First-principles data

SrAs<sub>2</sub>S<sub>4</sub> (P1) by r2SCAN+rVV10 -> elastic constant (C45) 0.5 GPa, elastic constant (C46) -0.8 GPa, elastic constant (C56) -0.1 GPa
NbAgF<sub>6</sub> (R-3) by r²SCAN -> elastic constant (C15) -4.5 GPa
MgPd4Cu (C2/m) by r²SCAN -> elastic constant (C11) 185 GPa, elastic constant (C12) 141 GPa, elastic constant (C13) 126 GPa, elastic constant (C22) 210 GPa, elastic constant (C23) 93.2 GPa, elastic constant (C33) 231 GPa
MnBr<sub>2</sub> (R-3m) by r2SCAN+U+rVV10 -> elastic constant (C11) 60.2 GPa, elastic constant (C12) 18.9 GPa, elastic constant (C13) 9.1 GPa, elastic constant (C33) 25.8 GPa, elastic constant (C44) 6.1 GPa, elastic constant (C14) -1.6 GPa
InSCl (P2<sub>1</sub>/c) by r2SCAN+rVV10 -> elastic constant (C44) 22.1 GPa, elastic constant (C55) 10.9 GPa, elastic constant (C66) 12.3 GPa, elastic constant (C15) 0.0 GPa, elastic constant (C25) -8.6 GPa, elastic constant (C35) -10.7 GPa
Al<sub>5</sub>Ga<sub>5</sub>Ag<sub>2</sub> (C2/m) by r²SCAN (remark: elastically unstable) -> elastic constant (C11) 108 GPa, elastic constant (C12) 67.1 GPa, elastic constant (C13) 60.6 GPa, elastic constant (C22) 83.6 GPa, elastic constant (C23) 60.0 GPa, elastic constant (C33) 68.1 GPa
Ag<sub>2</sub>Yb (Imma) by r²SCAN -> elastic constant (C44) 17.9 GPa, elastic constant (C55) 23.7 GPa, elastic constant (C66) 18.6 GPa
Al<sub>5</sub>PdFe<sub>4</sub> (P4/mmm) by r²SCAN -> elastic constant (C11) 175 GPa, elastic constant (C12) 78.3 GPa, elastic constant (C13) 100 GPa, elastic constant (C33) 228 GPa, elastic constant (C44) 112 GPa, elastic constant (C66) 134 GPa
DyKP<sub>4</sub>O<sub>12</sub> (C2/c) by r²SCAN -> elastic constant (C44) 34.4 GPa, elastic constant (C55) 33.0 GPa, elastic constant (C66) 28.0 GPa, elastic constant (C15) -2.2 GPa, elastic constant (C25) 4.6 GPa, elastic constant (C35) -1.7 GPa
AlFeMg<sub>14</sub>O<sub>16</sub> (Pmmm) by r2SCAN+U -> elastic constant (C11) 306 GPa, elastic constant (C12) 102 GPa, elastic constant (C13) 98.4 GPa, elastic constant (C22) 299 GPa, elastic constant (C23) 98.3 GPa, elastic constant (C33) 304 GPa
CoRh4Pt5 (Pmmm) by r²SCAN -> elastic constant (C44) 123 GPa, elastic constant (C55) 59.2 GPa, elastic constant (C66) 132 GPa
Ca2NiCoN2 (Pmmm) by r²SCAN -> elastic constant (C11) 307 GPa, elastic constant (C12) 42.4 GPa, elastic constant (C13) 49.3 GPa, elastic constant (C22) 299 GPa, elastic constant (C23) 54.5 GPa, elastic constant (C33) 152 GPa
La10Si8N3 (P-62m) by r²SCAN -> elastic constant (C11) 116 GPa, elastic constant (C12) 29.3 GPa, elastic constant (C13) 52.0 GPa, elastic constant (C33) 142 GPa, elastic constant (C44) 53.9 GPa
C<sub>6</sub>H<sub>4</sub>O<sub>2</sub>N<sub>2</sub> (P-1) by r2SCAN+rVV10 -> elastic constant (C45) 0.9 GPa, elastic constant (C46) 0.2 GPa, elastic constant (C56) 4.8 GPa
MoMnSr<sub>2</sub>O<sub>6</sub> (P1) by r2SCAN+U -> elastic constant (C44) 57.5 GPa, elastic constant (C55) 74.6 GPa, elastic constant (C66) 71.8 GPa, elastic constant (C14) -14.2 GPa, elastic constant (C15) -8.5 GPa, elastic constant (C16) -7.1 GPa
C<sub>7</sub>H<sub>7</sub>Cl<sub>2</sub>NO<sub>2</sub>S (P-1) by r2SCAN+rVV10 -> elastic constant (C45) 0.9 GPa, elastic constant (C46) -0.8 GPa, elastic constant (C56) 0.4 GPa
MoZnO<sub>4</sub> (P-1) by r²SCAN -> elastic constant (C11) 130 GPa, elastic constant (C12) 65.8 GPa, elastic constant (C13) 45.7 GPa, elastic constant (C22) 124 GPa, elastic constant (C23) 55.5 GPa, elastic constant (C33) 94.7 GPa
Cu<sub>11</sub>Y<sub>3</sub>Si<sub>4</sub> (P6<sub>3</sub>/mmc) by r²SCAN -> elastic constant (C11) 204 GPa, elastic constant (C12) 89.4 GPa, elastic constant (C13) 80.2 GPa, elastic constant (C33) 235 GPa, elastic constant (C44) 53.7 GPa
La<sub>5</sub>B<sub>2</sub>O<sub>2</sub>N<sub>4</sub> (C2/m) by r²SCAN -> elastic constant (C44) 64.5 GPa, elastic constant (C55) 78.9 GPa, elastic constant (C66) 65.4 GPa, elastic constant (C15) -3.6 GPa, elastic constant (C25) 7.5 GPa, elastic constant (C35) 1.4 GPa
C<sub>14</sub>H<sub>12</sub>CdN<sub>4</sub>OS<sub>2</sub> (C2/c) by r2SCAN+rVV10 -> elastic constant (C46) 1.1 GPa
α-V<sub>2</sub>CoO<sub>6</sub> by r2SCAN+U -> elastic constant (C46) -6.3 GPa
Rh<sub>3</sub>Ni<sub>3</sub>Fe<sub>2</sub> (Pmmm) by r²SCAN -> elastic constant (C11) 305 GPa, elastic constant (C12) 157 GPa, elastic constant (C13) 197 GPa, elastic constant (C22) 311 GPa, elastic constant (C23) 183 GPa, elastic constant (C33) 287 GPa
Ba2Nb2O7 (C2/m) by r²SCAN -> elastic constant (C11) 87.4 GPa, elastic constant (C12) 39.0 GPa, elastic constant (C13) 47.9 GPa, elastic constant (C22) 62.9 GPa, elastic constant (C23) 47.3 GPa, elastic constant (C33) 65.7 GPa
GaSrAs (Pnma) by r2SCAN+rVV10 -> elastic constant (C44) 25.0 GPa, elastic constant (C55) 28.9 GPa, elastic constant (C66) 41.6 GPa
Zn<sub>6</sub>Mg<sub>2</sub>Sc (P6/mmm) by r²SCAN -> elastic constant (C11) 151 GPa, elastic constant (C12) 51.1 GPa, elastic constant (C13) 43.4 GPa, elastic constant (C33) 90.0 GPa, elastic constant (C44) 28.7 GPa
YBO<sub>2</sub>Se (Cmc2<sub>1</sub>) by r²SCAN -> elastic constant (C44) 46.8 GPa, elastic constant (C55) 19.2 GPa, elastic constant (C66) 0.8 GPa
Al<sub>3</sub>Ir<sub>2</sub>NiY<sub>3</sub> (P-62m) by r²SCAN -> elastic constant (C11) 152 GPa, elastic constant (C12) 91.8 GPa, elastic constant (C13) 109 GPa, elastic constant (C33) 154 GPa, elastic constant (C44) 60.3 GPa
Y<sub>6</sub>C<sub>2</sub>O<sub>3</sub>N (C2/m) by r²SCAN -> elastic constant (C46) -1.2 GPa
Ba<sub>7</sub>MnB<sub>6</sub>O<sub>18</sub> (R-3) by r2SCAN+U -> elastic constant (C15) 0.1 GPa
Y2MgS4 (Cmc21) by r²SCAN -> elastic constant (C11) 162 GPa, elastic constant (C12) 40.8 GPa, elastic constant (C13) 40.8 GPa, elastic constant (C22) 117 GPa, elastic constant (C23) 55.8 GPa, elastic constant (C33) 127 GPa
Y<sub>4</sub>CO<sub>3</sub> (P2/c) by r²SCAN -> elastic constant (C46) 14.0 GPa
Ir<sub>2</sub>GeAs (Pmc2<sub>1</sub>) by r²SCAN -> elastic constant (C44) 83.0 GPa, elastic constant (C55) 56.2 GPa, elastic constant (C66) 84.0 GPa